First-principles data

tetragonal Ba2Sc2P2O in I4/mmm, No. 139 by r²SCAN+rVV10 => K 26.3 GPa
tetragonal Ba4BiP2 in I-42d, No. 122 by r²SCAN+rVV10 => K 31.3 GPa
monoclinic Sr2Sc2O5 in C2/m, No. 12 by r2SCAN => K 67.1 GPa
rhombohedral Bi6SnO12 in R-3, No. 148 by r2SCAN => K 99.2 GPa
cubic Ba2ZrGeO6 in Fm-3m, No. 225 by r2SCAN => K 175 GPa
tetragonal Sr2Rh4IrSb3 in P-4m2, No. 115 by r2SCAN => K 113 GPa
NASICON-type CdZr4(PO4)6 by r2SCAN => K 105 GPa